With r2SCAN+rVV10, we obtain for amorphous Sb₇Si₂₅Te₆₈ (remark: a learned potential made the glass; this method failed its lab check; its conductivities tend to be low) a κ_AF(300 K) of 0.115 W/(m·K) and a thermal diffusivity coefficient at 300 K of 0.106 mm²/s.
With r2SCAN+rVV10, we obtain for monoclinic KYGeS₄ (No. 4) (at a temperature of 300 K) an a-axis phonon thermal conductivity κ_ph of 1.6 W/(m·K), a LTC along the b-axis of 1.4 W/(m·K) and a lattice thermal conductivity κ_l in the c direction of 0.70 W/(m·K).